First-principles data

With r2SCAN+rVV10, we obtain for Ba2PbSbAs (P21/m) an energy above hull of 70 meV/atom, a cohesive energy of 3.65 eV/atom, a density of 5.79 g/cm³ and a formation energy with spin-orbit coupling of -0.963 eV/atom.

With r2SCAN+rVV10, we obtain for C12H10CdN6O3 (No. 2) an energy above hull of 211 meV/atom, a cohesive energy of 5.02 eV/atom and a density of 2.08 g/cm³.

Calculations on LaCrSe3 (No. 62) with r2SCAN meta-GGA yield an energy above hull of 0.0 meV/atom, a cohesive energy of 4.60 eV/atom and a density of 6.23 g/cm³.

Calculations on CsZn2(BO3)F2 (R32) with r2SCAN meta-GGA yield an energy above hull of 14 meV/atom, a cohesive energy of 4.61 eV/atom and a density of 3.79 g/cm³.

Calculations on Rb2ThS3 (No. 12) with r2SCAN+rVV10 yield an energy above hull of 0.0 meV/atom, a cohesive energy of 4.83 eV/atom, a density of 4.47 g/cm³ and a formation energy with spin-orbit coupling of -1.954 eV/atom.

With r2SCAN meta-GGA, we obtain for K2InSi4O10(OH) (No. 11) an energy above hull of 0.0 meV/atom, a cohesive energy of 5.59 eV/atom and a density of 3.09 g/cm³.

With r2SCAN+rVV10, we obtain for half-Heusler CePtBi an energy above hull of 0.0 meV/atom, a cohesive energy of 5.42 eV/atom, a density of 11.34 g/cm³ and a formation energy with spin-orbit coupling of -1.022 eV/atom.

With r2SCAN meta-GGA, we obtain for MnC4N6 (P42/mnm) an energy above hull of 301 meV/atom, a cohesive energy of 5.49 eV/atom and a density of 1.70 g/cm³.

With r2SCAN+U, we obtain for UPuCl6 (R-3) an energy above hull of 75 meV/atom and a density of 4.59 g/cm³.

Calculations on C12H14Cl2N2Zn (No. 15) with r2SCAN+rVV10 yield an energy above hull of 134 meV/atom, a cohesive energy of 4.71 eV/atom and a density of 1.67 g/cm³.

With r2SCAN meta-GGA, we obtain for Pr2Ta2O7Cl2 (No. 12) (remark: 4f levels left out) an energy above hull of 0.0 meV/atom, a density of 7.08 g/cm³ and a formation energy with spin-orbit coupling of -3.250 eV/atom.

Calculations on silver hexafluorotitanate (No. 136) with r2SCAN meta-GGA yield an energy above hull of 11 meV/atom, a cohesive energy of 4.34 eV/atom and a density of 4.51 g/cm³.